First-principles data

r2SCAN meta-GGA gives Hf4ZnAlC2 (P-6m2) (remark: metallic, and in good metals electrons carry most of the heat) a longitudinal sound speed of 4.90 km/s, a transverse sound speed of 2.84 km/s, a mean sound speed of 3.16 km/s, a Debye temperature of 370 K and a minimum lattice thermal conductivity of 0.91 W/(m K). r2SCAN+rVV10 predicts that LiPb₂BiSe₄ (P2/m, No. 10) has a mean Bader charge (Li) of 0.91 e, a mean Bader charge (Pb) of 0.94 e, a mean Bader charge (Bi) of 1.14 e and a mean Bader charge (Se) of -0.98 e. r2SCAN+SOC predicts that electrons in the conduction band of C₉H₇NaO₇ (P-1, No. 2) (remark: The electrons are so heavy that they may hop rather than move in bands, which the calculation assumes) has a highest power factor over relaxation time (300 K) of 3.9 ×10¹⁰ W/(m K² s), a highest power factor over relaxation time (600 K) of 3.8 ×10¹⁰ W/(m K² s) and a highest power factor over relaxation time (900 K) of 3.7 ×10¹⁰ W/(m K² s). HSE06 hybrid DFT predicts that KCuUSe₃ (Cmcm, No. 63) has a calculated least direct gap of 2.21 eV.